Q: What does r²SCAN+U give for AlVO3 (space group P2_1/m, #11) (at 300 K)?
A: The cubic force at classical thermal amplitudes (% of harmonic) is 13, the percentage share of four-phonon interactions in the scattering of heat-conducting phonons is 2 and the coherence contribution to lattice thermal conductivity in percent is 1.

Task: estimate the r²SCAN+rVV10 result for NaClO4·2H2O (space group P-1, #2).
Answer: hole eff. mass (24° from [1−10]) 11 mₑ, hole eff. mass (10° from [11−1]) 25 mₑ and hole eff. mass (18° from [1−11]) 44 mₑ